compound; symmetry; system; functional; remark; result
MgBe2Se3; No. 9; -; PBEsol; -; "hole eff. mass (directional harmonic avg.) 0.454 m_e; G_Hill 32.61 GPa; Young's modulus E in the Hill approximation 84.03 GPa; Hill-averaged Poisson ratio 0.288; longitudinal sound velocity v_l (polycrystalline) 5.273 km/s; aggregate shear-wave velocity V_S 2.875 km/s"
Co2Rh3; Immm; -; r2SCAN + spin-orbit coupling; -; "Co orbital moment for magnetization along the c axis 0.091 μB; orbital magnetic moment of cobalt with spins along the b axis 0.083 μB"
KHgCrCl6; No. 163; -; r2SCAN+U+rVV10; -; hole effective mass in the ab plane 16 m_e
La5In2Ga; No. 55; -; r2SCAN; -; "magnitude of the Ga quadrupole coupling constant 13.2 MHz; Ga NQR frequency ν_NQR (highest line) 6.74 MHz"
W(111) contact to 1L-ZrSe2; -; -; r2SCAN+rVV10; the sheet didn't stay whole; "work of separation without relaxation 2.20 J/m^2; equilibrium interlayer distance d_eq 1.86 angstrom; contact work function 4.20 eV; ΔE_vac on adding the sheet 0.884 eV"
pre-perovskite PbTiO3; I4/m; Cl on O's site, site 8h at 0.26 0.55 0; r2SCAN with HSE06 band edges; -; "(+1/0) defect level above the top of the valence band 2.80 eV; (+1/0) defect level below the bottom of the conduction band 0.72 eV"
Rb2ScSi4O10F; I4/m; holes; HSE06 + spin-orbit coupling; -; "thermopower at 600 K for a doping level of 1e+18 cm⁻³ 752 μV K⁻¹; thermopower at 600 K for a doping level of 1e+19 cm⁻³ 554 μV K⁻¹; thermopower at 600 K for a doping level of 1e+20 cm⁻³ 355 μV K⁻¹; thermopower at 600 K for a doping level of 1e+21 cm⁻³ 156 μV K⁻¹"
Cu3VTeS3; No. 160; -; r2SCAN; -; "max. phonon frequency 454 cm⁻¹; frequency of the highest longitudinal optical (LO) mode at the Γ point 451 cm⁻¹; phonon band centre 213 cm⁻¹; Debye temperature from the first moment of the phonon density of states 408 K; largest phonon DOS gap 89 cm⁻¹; energy of zero-point lattice vibrations 39.5 meV per atom"
CaScRuO6; P-31c; -; r2SCAN; -; "mean Ca on-site force constant 97 N/m; mean Sc on-site force constant 199 N/m; mean Ru on-site force constant 602 N/m; mean O on-site force constant 186 N/m"
ordered Zn0.25Cd0.75S0.25Se0.5Te0.25; No. 8; -; PBEsol; -; enthalpy of formation -0.54 eV atom⁻¹
LaY2Al; No. 123; -; r2SCAN; -; enthalpy of formation -0.22 eV atom⁻¹
clinoenstatite (MgSiO3); No. 14; -; r2SCAN; -; "electron–LO-phonon coupling constant α_e 1.90; electron polaron binding energy E_p 167 meV; polaron mass for electrons 0.63 m_e; hole polaron coupling constant (Froehlich alpha) 7.93; average energy of the polar longitudinal-optic modes 86 meV"